Compound & Space group & Functional & Remark & Result \\
\hline
Be$_{2}$Si$_{2}$C$_{3}$ & P4$_{2}$/nmc & r²SCAN & - & net moment 0.00 μB per formula unit \\
Pb2MnO2(AsO4) & P21/m & r²SCAN+rVV10 & - & total magnetic moment 0.00 μB per formula unit \\
ZnMnF$_{4}$ & P$\bar{1}$ & PBEsol+U & not the ground state & magnetic moment 5.00 μB/formula unit \\
Fe3GaSi2 & P6/mmm & DFT-LDA & other calculations of this phase find no net moment & magnetic moment 3.93 μB per formula unit \\
AlCo$_{2}$Ru & Fm$\bar{3}$m & GGA-PBE & - & magnetic moment 4.07 μB/formula unit \\
Sn$_{3}$SrBa$_{3}$Si & Imm2 & GGA-PBEsol & - & magnetic moment 0.00 μB per formula unit \\
Mn$_{2}$PbS$_{6}$ & P$\bar{3}$1m & GGA-PBEsol & not the ground state & net magnetic moment per formula unit 4.42 μB \\
Cu$_{2}$Sr$_{2}$O$_{5}$ & Pbam & r²SCAN & - & magnetic moment 0.00 μB/formula unit \\
Au$_{2}$MnCd & Fm$\bar{3}$m & r²SCAN+SOC & another spin order may be lower & total spin moment per formula unit 4.41 μB \\
Rh$_{4}$Si$_{3}$As & Cmc2$_{1}$ & r²SCAN & - & total spin moment per formula unit 0.00 μB \\
VCrAs2 & P4/mmm & r²SCAN & - & magnetic moment 5.0 μB/formula unit \\
TaHf$_{2}$C$_{3}$ & P$\bar{3}$m1 & r²SCAN & - & total spin moment 0.00 μB per formula unit \\
FeN3O3Cl & P63mc & r²SCAN+rVV10 & - & magnetic moment 0.00 μB per formula unit \\
W3O5 & Pnnm & r²SCAN & - & net moment 0.00 μB/formula unit \\
YSeF & I4/mmm & r²SCAN & - & net moment per formula unit 0.00 μB \\
Ir3Be2Al & P-3m1 & r²SCAN & - & total spin moment 0.00 μB/formula unit \\
α-PbO2-type GeO$_{2}$ & Pbcn & r²SCAN+U & - & magnetic moment 0.00 μB/formula unit \\
Ti3CrN4 & C2/m & GGA-PBEsol & another spin order may be lower & total spin moment 1.05 μB/formula unit \\
Al$_{5}$CuNi$_{3}$Co & P4mm & r²SCAN & another spin order may be lower & total spin moment 0.78 μB/formula unit \\
Sr$_{6}$Ge & Cmmm & r²SCAN & - & magnetic moment 2.09 μB/formula unit \\
Al$_{4}$Ir$_{3}$Co$_{2}$ & Pmmm & mBEEF & another spin order may be lower & total spin moment 4.37 μB per formula unit \\
EuScReH6 (europium scandium rhenium hydride) & F-43m & r²SCAN & - & total magnetic moment 7.00 μB per formula unit \\
Pb$_{2}$V & P6$_{2}$22 & r²SCAN & not the ground state & magnetic moment 3.24 μB per formula unit \\
β-V$_{2}$Pb$_{3}$O$_{8}$ & - & r²SCAN & - & total magnetic moment 0.00 μB per formula unit \\